Simulation summary

We ran r2SCAN meta-GGA on TiNb3CN3 in P3m1 and found that its unit cell volume is 85.92 Å³ and its number of formula units Z is 1.

When Zr4Nb4Al3Ga in Amm2 is calculated with DFT (PBEsol), the unit cell volume is 451.7 Å³ and the number of formula units Z is 2.

We ran SevenNet-0+D3(BJ) (machine-learned potential) on WHfO5 in Pmn2_1 and found that its unit cell volume (Z = 2) is 202.5 Å³ and its volume per atom is 14.47 Å³.

When V2MoO6 in P21/c is calculated with PBE+U, the unit cell volume (Z = 2) is 195.8 Å³ and the volume per atom is 10.88 Å³.

We ran r2SCAN meta-GGA on Al2Cu in P-3m1 and found that its unit cell volume (Z = 1) is 42.75 Å³.

When ZrVSb in I4/mmm is calculated with HSEsol+SOC, the unit cell volume (Z = 4) is 224.6 Å³.

When HfVGe in P4/nmm is calculated with r2SCAN+rVV10, the unit cell volume (6 atoms) is 97.86 Å³.

We ran DFT (PBEsol) on fcc NbH2 and found that its unit cell volume (12 atoms) is 92.23 Å³ and its volume per atom is 7.686 Å³.

We ran DFT (PBEsol) on Zr3CdO in Cmcm and found that its unit cell volume (Z = 4) is 354.5 Å³.

When Zn5SeTe4 in Imm2 is calculated with PET-OMat-S+D3(BJ) (machine-learned potential), the unit cell volume is 540.5 Å³ and the number of formula units Z is 2.

When SnCo4Ge7 in P-43m is calculated with HSE06 hybrid DFT, the unit cell volume is 180.0 Å³, the number of formula units Z is 1 and the volume per atom is 15.00 Å³.

When MgCd5Se4Te2 in P3m1 is calculated with DFT (PBEsol), the unit cell volume (12 atoms) is 357.6 Å³.

We ran PET-MAD-S 1.6 (machine-learned potential) on Ta2As in P-62m and found that its unit cell volume is 149.4 Å³, its number of atoms in the cell is 9 and its volume per atom is 16.60 Å³.

We ran PET-OMAD-S (machine-learned potential) on MgGeSe2 in P-3m1 and found that its unit cell volume (4 atoms) is 85.80 Å³.

We ran HSE06 hybrid DFT on BeCN2 in I-4m2 and found that its unit cell volume (Z = 2) is 75.68 Å³.

When GaAl5PAs5 in Cm is calculated with r2SCAN+D4, the unit cell volume (Z = 2) is 532.9 Å³.